First-principles data

According to r2SCAN, IrPdZnIn in Pmmm has a density of states at the Fermi energy including spin-orbit interaction of 0.26 per eV per atom.
According to r2SCAN+rVV10, monolayer PdSe₂/Ca₂N (remark: the sheet didn't stay whole) has an unrelaxed interfacial cleavage energy of 2.57 J/m2, a vertical distance between the monolayer and the surface of 2.46 angstrom, a contact work function of 3.59 eV and a change in vacuum level upon adsorption of the 2D material of 1.26 eV.
At the r2SCAN level, Mg₂VO₃(PO₄) in Cm shows a max. polar LO freq. of 1160 cm-1.
According to HSE06, a neutral missing H atom (v_H) in a sheet of LiH₂N (48-atom supercell) has a VBM depth below vacuum of 5.22 eV.
At the HSE06 level, CuGeSiP₃ in Cm shows a density of electronic states g(E) within roughly 0.4 eV on either side of the Fermi level of 0.070 states/eV per atom.
According to r2SCAN + SOC, holes in ThNCl in P4/nmm has a highest power factor normalised by the relaxation time at 300 K of 34 ×10¹⁰ W/(m K² s), a highest power factor normalised by the relaxation time at 600 K of 62 ×10¹⁰ W/(m K² s) and a highest power factor normalised by the relaxation time at 900 K of 78 ×10¹⁰ W/(m K² s).
According to PBEsol+DMFT, cubic BaNbO₃ has a highest long-lived on-site d-electron moment in the paramagnetic (PM) phase of 0.197 μ_B, a largest instantaneous d-electron local moment of 1.489 μ_B and a mass enhancement m*/m of 1.250.
According to r2SCAN+rVV10, CIPS (CuInP2S6) in Cc has a bulk modulus B_0 of 34 GPa.
At the r2SCAN+rVV10 level, RhTc2O8 in C2/m shows an E_hull of 58 meV atom⁻¹, a cohesive energy of the solid of 5.12 eV atom⁻¹ and a D_calc of 5.09 g/cc.
At the r2SCAN level, Zn₂SnGeP₄ in I4̄ (strained +2.4% in shear between [100] and [001]) shows a min. optical phonon freq. at Γ (imag. as negative) of 92.99 cm-1, a mean high-frequency relative permittivity of 10.59 and a static refractive index n(0) averaged over directions of 3.255.
At the r2SCAN and r2SCAN+rVV10 level, GeO2N in Pm (remark: signs depend on the cell's orientation) shows a linear electro-optic coefficient r53 of 0.15 pm/V, a linear electro-optic coefficient r23 of -0.07 pm/V, a linear electro-optic coefficient r42 of -0.03 pm/V and a linear electro-optic coefficient r51 of -0.02 pm/V.
At the r2SCAN level, LaIrPdAs₂ in P4/nmm shows a formation energy from the elements of -1.02 eV atom⁻¹.